DFT-r2SCAN gives Ag<sub>2</sub>HgGeSTe<sub>3</sub> [Cm] a conventional cell volume of 476.7 Å³ and a number of atoms in the cell of 16.
DFT-PBEsol gives Hg5MgSe5Te [Pmm2] a volume of the unit cell of 354.7 Å³, a number of atoms in the cell of 12 and a volume per atom of 29.55 Å³.
r²SCAN+rVV10 gives 3R-WSe<sub>2</sub> a unit cell volume (hexagonal axes, 9 atoms) of 186.5 Å³.
MACE-MPA-0 (machine-learned potential) gives BNbS<sub>4</sub> [I4<sub>1</sub>/amd] a conventional cell volume (Z = 4) of 426.2 Å³ and a volume per atom of 17.76 Å³.